Compound; Symmetry; Functional; Result
K2ClI; Amm2; rev-vdW-DF2; cell volume V (8 atoms) 290.7 Å³
rhombohedral Zn2GeSnO6; R3; PBEsol; "cell volume V (hexagonal axes) 320.3 Å³; number of formula units Z 3; volume per atom 10.68 Å³"
orthorhombic RaSbO2I; Cmcm; r2SCAN+rVV10; cell volume V (Z = 4) 514.2 Å³
orthorhombic Ag; Cmcm; PET-MAD-S 1.6 (machine-learned potential); "cell volume V 139.7 Å³; number of atoms in the cell 8; volume per atom 17.46 Å³"
trigonal TiWNbC3; P3m1; WC; "cell volume V 62.91 Å³; number of formula units Z 1; volume per atom 10.49 Å³"
cubic ordered Ge0.125Sn0.875; P-43m; GFN1-xTB (tight binding); cell volume V (8 atoms) 261.2 Å³
NaCuCl2; P4/mmm; PET-OMat-S (machine-learned potential); "cell volume V (4 atoms) 77.31 Å³; volume per atom 19.33 Å³"
tetragonal CsAuI3 perovskite; -; revPBE+D3; cell volume V (20 atoms) 821.2 Å³
orthorhombic GeNbSbO5; Cmcm; r2SCAN+rVV10; "cell volume V (32 atoms) 412.8 Å³; volume per atom 12.90 Å³"
Zn2InGaAl2O8; C2/m; PBEsol; "cell volume V 293.4 Å³; number of atoms in the cell 28; volume per atom 10.48 Å³"
orthorhombic TiSnO4; Cmmm; rigid-ion Morse (force field); "cell volume V 134.4 Å³; number of formula units Z 2"
Hg3SSe2; Cmc21; LDA; cell volume V (Z = 4) 648.5 Å³
orthorhombic Pb2CdSnSe4; Cmmm; PBEsol; cell volume V (Z = 2) 421.4 Å³
orthorhombic Ag2AlGaSe4; Ama2; SevenNet-l3i5 (machine-learned potential); "cell volume V 830.1 Å³; number of formula units Z 4"
sylvite (KCl); -; r2SCAN; "cell volume V 248.8 Å³; number of atoms in the cell 8"
tetragonal Mg3SiS4Br2; I4_1/amd; r2SCAN; cell volume V (80 atoms) 1935 Å³